Simulation summary

According to r2SCAN+rVV10, Y3Se4 [I4/mmm, No. 139] has a calculated band gap of 0.00 eV.

At the r2SCAN level, Pd6FeTe [P4/mmm, No. 123] shows a bulk modulus of 159 GPa.

At the r2SCAN with HSE06 band edges level, Cl_{O} in ordered Mg0.75Zn0.25O [Cm, No. 8] (site 2a: 0.3 0 0.3) (remark: further charges may be stable) shows a transition level above valence band (+1/0) of 4.21 eV and a transition level below conduction band (+1/0) of 0.11 eV.

According to r2SCAN, Ti6Si2S [P-62m, No. 189] has an interband ε2 (3 eV) of 16 and an interband ε2 (5 eV) of 7.4.

According to r2SCAN, Zn5Ca6Si [Cmmm, No. 65] (remark: metallic, and in good metals electrons carry most of the heat) has a bulk over shear modulus of 1.45, a longitudinal sound speed of 4.69 km/s, a transverse sound speed of 2.81 km/s, a mean sound speed of 3.11 km/s, a Debye temperature of 321 K and a minimum lattice thermal conductivity of 0.69 W/(m K).

At the r2SCAN level, MoRh6In [P4/mmm] shows a unscreened plasma energy of free electrons of 4.73 eV, a least unscreened plasma energy over polarisations of 3.71 eV, a lowest plasmon of 21.48 eV, a plasmonic quality −ε1/ε2 at 633 nm of 0.04, a sunlight absorbed by an opaque piece of 29 % and a daylight through a 10 nm film of 7 %.

At the r2SCAN with HSE06 band edges level, Cu vacancy in La3CuGeS7 [P63] (in the growth that favours it most) shows a formation energy with Fermi level in mid gap of -0.12 eV.

At the r2SCAN+U level, FeBa2SbO6 [Fm-3m, No. 225] (calculated at 300 K) shows a cubic forces at classical thermal displacements percent of harmonic of 17, a four phonon percent of heat carrying phonons scattering of 7 and a tunnelling percent of conductivity of 5.

According to r2SCAN+rVV10, C20H30MnN16O4S2 [P-1, No. 2] has an electron mass (along [1−10]) of 18 m_e.

According to r2SCAN, L12 Pt3V (+1% strain applied along the [111] axis) has a lowest optical phonon at the zone centre (negative if imaginary) of 110.5 cm⁻¹.

According to r2SCAN+rVV10, the P4mm PbTiO3(100)/Pnma GeS(100) interface has a work of separation of 0.47 J/m², a shortest distance across of 2.83 Å and an interface dipole of 0.08 eV.

According to r2SCAN, SnZn4Ag [F-43m, No. 216] has a volume of 16.9 Å³/atom.

At the r2SCAN+SOC level, holes in ordered BaSe0.2S0.8 [Immm, No. 71] shows a highest power factor over relaxation time (300 K) of 17 ×10¹⁰ W/(m K² s), a highest power factor over relaxation time (600 K) of 33 ×10¹⁰ W/(m K² s) and a highest power factor over relaxation time (900 K) of 49 ×10¹⁰ W/(m K² s).

At the the study of doping limits (r2SCAN+rVV10, against HSE06's band edges) level, Tl4TeCl2 [I-42d] shows a n-type doping limit below the conduction-band bottom of 0.52 eV and a p-type doping limit above the valence-band top of 0.12 eV.

At the r2SCAN level, SnRh6Nb [P4/mmm, No. 123] (remark: metallic, and in good metals electrons carry most of the heat) shows a bulk over shear modulus of 1.99, a longitudinal sound speed of 5.91 km/s, a transverse sound speed of 3.25 km/s, a mean sound speed of 3.62 km/s, a Debye temperature of 439 K and a minimum lattice thermal conductivity of 1.1 W/(m K).

At the r2SCAN level, Ga5AsSb4 [Cm] (on the lattice of In5AsSb4) (remark: without LO-TO splitting) shows a highest zone-center phonon of 184 cm-1.

At the AM05 level, Cs2PdF6 [Fm-3m] shows a calculated smallest direct gap of 2.294 eV.

According to r2SCAN, ZnNiMn2 [P4mm, No. 99] has a largest spin moment within a sphere of 3.67 μB.

At the r2SCAN+rVV10 level, the I41md TaAs(001)/Pnma NiSi(001) interface shows a shortest distance across of 2.44 Å.

According to r2SCAN shifted to the HSE06 gap, Sm5O10Se2Cl3 [C2/m, No. 12] (remark: 4f levels left out) has an onset of direct absorption at 1 per μm of 5.61 eV, a calculated onset above band gap of 0.29 eV, an onset of direct absorption at 10 per μm of 5.93 eV, a direct absorption at 589 nm of 0.00 per μm and an efficiency of an ideal solar cell 0.5 μm thick by direct absorption of 0.0 %.

According to PBEsol, Cu2RuZr [P4/mmm, No. 123] has a density of states within about 0.2 eV of the Fermi level of 0.213 states/eV per atom, a mean Fermi velocity of 4.254 10⁵ m/s, a shear modulus (Hill average) of 76.97 GPa, a Young's modulus (Hill average) of 202.2 GPa, an elastic constant C11 of 259.3 GPa and an elastic constant C12 of 163.9 GPa.

According to r2SCAN+rVV10, Y2Te [Pnma, No. 62] has a magnetic moment of 0.08 μB/atom.

According to r2SCAN+rVV10, Fm-3m Rh(111) on P-3m1 ZrTe2(0001) has a work of separation of 1.54 J/m², a shortest distance across of 2.54 Å and a contact potential of 0.237 eV.

At the r2SCAN+rVV10 level, LaRb3Br6 [P21/c, No. 14] shows a formation energy of -2.11 eV/atom.